{"formula": "BaPdS2O6", "sg": "C2/c, No. 15", "xc": "r²SCAN", "lowest ω_opt(Γ) (< 0 if imaginary) [cm-1]": 26.47, "orientationally averaged electronic relative permittivity εr,∞": 3.342, "long-wavelength refractive index n∞ averaged over polarisation directions": 1.828}
{"formula": "Hf2InN", "sg": "P6_3/mmc, No. 194", "xc": "GGA-PBEsol", "lowest ω_opt(Γ) (< 0 if imaginary) [cm-1]": 50.40}
{"formula": "AgCd2InS4", "sg": "I-42m, No. 121", "case": "at 1.5 GPa", "xc": "r²SCAN", "lowest ω_opt(Γ) (< 0 if imaginary) [cm-1]": 38.27}
{"formula": "Fe3Ge", "sg": "Fm-3m", "case": "+2.4% uniaxial strain along [111]", "xc": "HSE", "lowest ω_opt(Γ) (< 0 if imaginary) [cm-1]": 165.1}
{"formula": "TiV4W", "sg": "F-43m", "case": "+1% biaxial strain in the (001) plane", "xc": "r²SCAN", "lowest ω_opt(Γ) (< 0 if imaginary) [cm-1]": 118.7}
{"formula": "BaCaOTe", "sg": "P6_3mc, No. 186", "xc": "DFT-LDA", "lowest ω_opt(Γ) (< 0 if imaginary) [cm-1]": 46.72}
{"formula": "Ga4NP2As", "sg": "P-4m2, No. 115", "xc": "r²SCAN", "lowest ω_opt(Γ) (< 0 if imaginary) [cm-1]": 76.21, "mean phonon thermal conductivity κph at a temperature of 300 K [W/m-K]": 18.81, "κL (⊥ c, 300 K) [W/m-K]": 20.19, "average κL at 300 K (isotopically pure) [W/m-K]": 19.13}
{"formula": "SiGeN2O", "sg": "P1", "case": "+1.5% biaxial strain in the (001) plane, other dimensions held", "xc": "PET-OMat-S (machine-learned potential)", "lowest ω_opt(Γ) (< 0 if imaginary) [cm-1]": 147.6}
{"formula": "MnFe2Sn", "sg": "Fm-3m, No. 225", "xc": "SevenNet-l3i5 (machine-learned potential)", "remark": "not the ground state", "lowest ω_opt(Γ) (< 0 if imaginary) [cm-1]": 102.9}
{"formula": "CaYAg2Ge2", "sg": "P-3m1, No. 164", "xc": "HSEsol", "lowest ω_opt(Γ) (< 0 if imaginary) [cm-1]": -39.14}
{"formula": "Sr2SnO4", "sg": "Cmce, No. 64", "case": "-2% biaxial strain in the (100) plane", "xc": "MACE-MPA-0+D3(BJ) (machine-learned potential)", "lowest ω_opt(Γ) (< 0 if imaginary) [cm-1]": -42.80}
{"formula": "K2TeBr3Cl3", "sg": "Cm", "case": "on the lattice of Rb2TeBr3Cl3", "xc": "r²SCAN", "lowest ω_opt(Γ) (< 0 if imaginary) [cm-1]": -27.50, "orientationally averaged electronic relative permittivity εr,∞": 3.336, "long-wavelength refractive index n∞ averaged over polarisation directions": 1.826}
{"formula": "SrIr2O6", "sg": "P-31m, No. 162", "case": "+5.4% shear strain between [11-20] and [1-100]", "xc": "SevenNet-0 (machine-learned potential)", "lowest ω_opt(Γ) (< 0 if imaginary) [cm-1]": 91.09}
{"formula": "Zr6NO", "sg": "R-3, No. 148", "xc": "GGA-PBEsol", "lowest ω_opt(Γ) (< 0 if imaginary) [cm-1]": 107.9}
{"formula": "CoSn2", "sg": "I4/mcm, No. 140", "case": "+2.4% uniaxial strain along [100]", "xc": "HSE", "lowest ω_opt(Γ) (< 0 if imaginary) [cm-1]": 99.04}
{"formula": "AlB2-type ZrB2", "case": "+4.5% shear strain between [0001] and [1-100]", "xc": "optPBE-vdW", "lowest ω_opt(Γ) (< 0 if imaginary) [cm-1]": 405.6}
{"formula": "MgTiGa2", "sg": "P4/mmm", "case": "-0.8% uniaxial strain along [001]", "xc": "r²SCAN", "lowest ω_opt(Γ) (< 0 if imaginary) [cm-1]": 144.2}
{"formula": "arsenopyrite-type FeAsTe", "case": "-1% uniaxial strain along [010]", "xc": "HISS", "lowest ω_opt(Γ) (< 0 if imaginary) [cm-1]": 111.0}
{"formula": "Mo2Co3Cu", "sg": "P-6m2", "xc": "MACE-MPA-0 (machine-learned potential)", "lowest ω_opt(Γ) (< 0 if imaginary) [cm-1]": 61.50}
{"formula": "Hf2TiSe4S2", "sg": "C2/m", "xc": "r2SCAN+D3(BJ)", "remark": "doubtful: differences from other cells or methods may come from unequal k-meshes, smearings or other settings", "lowest ω_opt(Γ) (< 0 if imaginary) [cm-1]": -52.19}
{"formula": "Mg4Zn2S3Se3", "sg": "P3m1, No. 156", "xc": "r²SCAN", "lowest ω_opt(Γ) (< 0 if imaginary) [cm-1]": 31.72, "orientationally averaged electronic relative permittivity εr,∞": 4.590, "long-wavelength refractive index n∞ averaged over polarisation directions": 2.142}
{"formula": "AgInTe2", "sg": "P-4m2", "xc": "GGA-PBEsol", "lowest ω_opt(Γ) (< 0 if imaginary) [cm-1]": 31.21, "mean phonon thermal conductivity κph at a temperature of 300 K [W/m-K]": 2.970, "c-axis lattice thermal conductivity at 300 K [W/m-K]": 2.789, "average κL at 300 K (isotopically pure) [W/m-K]": 2.986, "measured": "AgInTe2 (chalcopyrite, I-42d): thermal conductivity 1.55 W/(m K), thermal conductivity 0.015 W/(cm K), or 1.5 W/(m K)"}
{"formula": "Al3PAsSb", "sg": "Cm, No. 8", "xc": "r²SCAN", "lowest ω_opt(Γ) (< 0 if imaginary) [cm-1]": 55.16}
{"formula": "K2CaTiS4", "sg": "P2/m, No. 10", "xc": "HSE", "lowest ω_opt(Γ) (< 0 if imaginary) [cm-1]": -127.0}